First-principles data

HSE06 hybrid DFT gives RbKF2 (R-3m) a cell volume (hexagonal axes) of 254.2 Å³ and a number of formula units Z of 3. vdW-DF3-opt2 gives hcp terbium metal a cell volume (2 atoms) of 61.48 Å³ and a volume per atom of 30.74 Å³. r2SCAN+U+rVV10 predicts that Li2MnCl5 (C2/m) has a cell volume (16 atoms) of 325.6 Å³. DFT (PBE) gives Mn2Li3GeP (P4mm, no. 99) a cell volume of 102.8 Å³ and a number of atoms in the cell of 7.